Calculations on Li<sub>2</sub>CdSn (space group F-43m) with r²SCAN (remark: without LO-TO splitting) yield a highest optical phonon frequency at Γ of 283 cm-1.
With r²SCAN, we obtain for Ce<sub>5</sub>Ti<sub>2</sub>O<sub>12</sub> (space group C2/m) (remark: the magnetic order is undecided) a net magnetization of 0.2 Bohr magnetons per atom.
With PBEsol, we obtain for ZrSi2 (space group Cmcm) (+2.25% uniaxial strain along [100]) an energy relative to the unstrained structure of 5.074 meV per atom and a σ (uniaxial, tension positive) of 4.401 GPa.
With r²SCAN, we obtain for Fr<sub>2</sub>Cu<sub>3</sub>SnF<sub>12</sub> (space group R-3m) an electron effective mass for density of states calculations of 3.5 m0, a conduction-band effective DOS at room temperature of 1.6e+20 cm^-3, a CB1–CB2 separation within the CBM spin channel of 0.73 eV, an opposite-spin CB edge relative to the overall CB minimum of 0.49 eV, a hole effective mass m<sub>p</sub>* of 6.3 m0 and a m<sub>h</sub>* (DOS) of 4.0 m0.